crystal  method  remark  Cahill-Pohl minimum thermal conductivity at 300 K [W/(m K)]  Cahill-Pohl minimum thermal conductivity at high temperature [W/(m K)]  longitudinal speed of sound [km/s]  transverse speed of sound [km/s]
melt-quenched amorphous Nb0.54Ta0.37Hf0.09O2.455  r²SCAN+rVV10  a learned potential made the glass  0.77  0.83  4.18  2.33
melt-quenched amorphous Ga22S25Te53  r²SCAN+rVV10  a learned potential made the glass; the alloy has partly unmixed; its conductivities tend to be high  0.30  0.30  2.54  1.41